Ta₂NbMoC₄ (space group Cm, No. 8), ε_biax = +1.6% in the (001) plane by PET-OMAD-S (machine-learned potential) → strain energy E_s 8.974 meV atom⁻¹, mean in-plane stress (negative in compression) 7.978 GPa
KO₃Br (space group R3m, No. 160), under biaxial strain of +3.6% in the (0001) plane, other dimensions fixed by r2SCAN → strain energy E_s 6.683 meV atom⁻¹, mean in-plane stress (negative in compression) 1.898 GPa
AuIn₂ (space group Fm3̄m, No. 225), ε_biax = -1% in the (001) plane by CHGNet 0.3.0 (machine-learned potential) → strain energy E_s 0.444 meV atom⁻¹, mean in-plane stress (negative in compression) -0.235 GPa
ordered Mg₀.₅Zn₀.₅O (space group P6̄m2, No. 187), +1% [11̄00] uniaxial strain by rigid-ion Morse (force field) → strain energy E_s 0.205 meV atom⁻¹, stress along the uniaxial loading direction (positive for tension) 0.617 GPa
wurtzite ZnO, uniaxial [0001] strain of +2%, laterally clamped by LDA+U → strain energy E_s 2.570 meV atom⁻¹
ordered Na₀.₅Li₀.₅C (space group C2/c, No. 15), ε_biax = -1.5% in the (001) plane by PBE → strain energy E_s 1.401 meV atom⁻¹, mean in-plane stress (negative in compression) -0.898 GPa
SnGe (space group I-4m2), +0.5% biaxial strain in the (110) plane by PET-OMAD-S (machine-learned potential) → strain energy E_s 0.373 meV atom⁻¹, mean in-plane stress (negative in compression) 0.526 GPa
zincblende AlP (space group F4̄3m, No. 216), ε_biax = +1.2% in the (110) plane by LDA → strain energy E_s 3.139 meV atom⁻¹, mean in-plane stress (negative in compression) 2.129 GPa
C (space group Fd-3m), +1.6% uniaxial strain along [001] by GFN1-xTB (tight binding) → strain energy E_s 4.254 meV atom⁻¹, stress along the uniaxial loading direction (positive for tension) 15.35 GPa
AlSb (space group F-43m), +1.8% shear strain between [001] and [110] by MACE-MPA-0 (machine-learned potential) → strain energy E_s 0.980 meV atom⁻¹, tangential stress 0.586 GPa
MgZn₂O₃ (space group I4/mmm, No. 139), -1.5% [001] uniaxial strain by PET-OMat-S (machine-learned potential) → strain energy E_s 1.085 meV atom⁻¹, stress along the uniaxial loading direction (positive for tension) -2.300 GPa
BiSbTe₂ (space group P3m1, No. 156), uniaxial [11̄00] strain of +2.4%, laterally clamped by PBE+D3(BJ) → strain energy E_s 3.362 meV atom⁻¹, stress along the uniaxial loading direction (positive for tension) 1.369 GPa
zincblende GaP (space group F4̄3m, No. 216), ε_biax = +2.4% in the (001) plane by GFN1-xTB (tight binding) → strain energy E_s 8.178 meV atom⁻¹, mean in-plane stress (negative in compression) 2.381 GPa
SiC (space group P3m1, No. 156), ε_biax = -0.75% in the (0001) plane by r²SCAN+D4 → strain energy E_s 2.421 meV atom⁻¹, mean in-plane stress (negative in compression) -4.579 GPa
Nb₃W₃Co₆Ag (space group Cm, No. 8), applied [010]–[001] shear of +6.75% by PET-MAD-S 1.6 (machine-learned potential) → strain energy E_s 16.24 meV atom⁻¹, tangential stress 5.621 GPa
ordered InAs₀.₅Sb₀.₅ (space group P4̄m2, No. 115), under biaxial strain of -2.25% in the (100) plane, other dimensions fixed by LDA → strain energy E_s 12.47 meV atom⁻¹, mean in-plane stress (negative in compression) -3.055 GPa